Computed values

HSE06+D3 run on Sn4GeS5Se5 (Cm) finished: unit cell volume = 728.4 Å³, number of atoms in the cell = 30, volume per atom = 24.28 Å³
PBE run on KMg2In4 (Cmmm) finished: unit cell volume (Z = 2) = 398.9 Å³, volume per atom = 28.49 Å³
PBEsol run on rock salt PbS finished: unit cell volume = 205.6 Å³, number of atoms in the cell = 8, volume per atom = 25.70 Å³
r2SCAN+rVV10 run on C28H30N4O2S2 (P-1) finished: unit cell volume = 603.9 Å³, number of atoms in the cell = 66, volume per atom = 9.150 Å³
r2SCAN+rVV10 run on CuNb7S16 (P2/c) finished: unit cell volume (48 atoms) = 927.4 Å³
PBEsol+D3(BJ) run on B1 CaS finished: unit cell volume = 173.5 Å³, number of atoms in the cell = 8
PBEsol run on Ti2Co2Pd (P4/mbm) finished: unit cell volume (Z = 2) = 130.4 Å³
r2SCAN0 run on HgIn2S4 thiospinel finished: unit cell volume (56 atoms) = 1285 Å³
PBEsol run on Ni2AuBi (F-43m) finished: unit cell volume (Z = 4) = 259.0 Å³
r2SCAN run on Sc3GaN (Pm-3m) finished: unit cell volume = 83.93 Å³, number of formula units Z = 1, volume per atom = 16.79 Å³
r2SCAN run on Heusler ZnCo2Ge finished: unit cell volume (16 atoms) = 184.0 Å³
EAM (force field) run on MgCuAg (Imma) finished: unit cell volume = 209.7 Å³, number of formula units Z = 4, volume per atom = 17.48 Å³
r2SCAN+SOC run on Mg4Pt3AuGa2 (C2) finished: unit cell volume = 353.5 Å³, number of atoms in the cell = 20
r2SCAN run on Ti2IrCo5 (Amm2) finished: unit cell volume (Z = 2) = 188.5 Å³
MACE-MPA-0 (machine-learned potential) run on Ga4Al2NSb5 (Pm) finished: unit cell volume (Z = 1) = 319.7 Å³, volume per atom = 26.64 Å³
PBE run on Cs2CuAlI6 (P4/mmm) finished: unit cell volume (Z = 1) = 391.7 Å³, volume per atom = 39.17 Å³
r2SCAN run on NaCuUS4 (P21/m) finished: unit cell volume = 291.1 Å³, number of formula units Z = 2
r2SCAN+rVV10 run on half-Heusler LiMgSb (F-43m) finished: unit cell volume = 289.1 Å³, number of formula units Z = 4, volume per atom = 24.09 Å³
r2SCAN run on Cu2Ta2W2O11Te2 (I4/mmm) finished: unit cell volume = 644.9 Å³, number of atoms in the cell = 38
HSE06 run on ErCl3 (C2/m) finished: unit cell volume (16 atoms) = 566.9 Å³, volume per atom = 35.43 Å³
LAK run on HfCr2N3 (I4/mmm) finished: unit cell volume (Z = 2) = 124.5 Å³, volume per atom = 10.38 Å³
r2SCAN+rVV10 run on K3AsSe3 (P213) finished: unit cell volume = 894.6 Å³, number of formula units Z = 4, volume per atom = 31.95 Å³
EAM (force field) run on TiTa2Mo3 (P4/mmm) finished: unit cell volume (6 atoms) = 99.55 Å³, volume per atom = 16.59 Å³
HSE06 run on CoSb2O6 (P42/mnm) finished: unit cell volume (18 atoms) = 202.1 Å³
r2SCAN run on Y2RuSnSi (C2/m) finished: unit cell volume (Z = 4) = 437.6 Å³, volume per atom = 21.88 Å³
PET-MAD-S 1.6 (machine-learned potential) run on Ti2V2C3 (C2/m) finished: unit cell volume = 150.8 Å³, number of atoms in the cell = 14
LDA run on LaZnSi (P-6m2) finished: unit cell volume = 63.84 Å³, number of atoms in the cell = 3, volume per atom = 21.28 Å³
r2SCAN run on Cd7S5Se2 (C2/m) finished: unit cell volume (Z = 2) = 589.7 Å³, volume per atom = 21.06 Å³
PBEsol run on In4Te5S (Cm) finished: unit cell volume = 678.3 Å³, number of formula units Z = 2
HSE06 run on BaPbGe2O6 (Fm-3m) finished: unit cell volume = 463.1 Å³, number of atoms in the cell = 40
SOGGA11 run on HfWCSi (R3m) finished: unit cell volume (hexagonal axes) = 176.7 Å³, number of atoms in the cell = 12
PET-OMat-S (machine-learned potential) run on InGaPSb (R3m) finished: unit cell volume (hexagonal axes) = 341.0 Å³, number of atoms in the cell = 12